{"formula": "Na2CuN", "sg": "P4/mmm", "xc": "MACE-MPA-0 (machine-learned potential)", "remark": "doubtful: the cell and its end members may not have kept one structure", "energy of mixing from Cu3N and Na3N in the Pm-3m structure [meV/atom]": -231.7}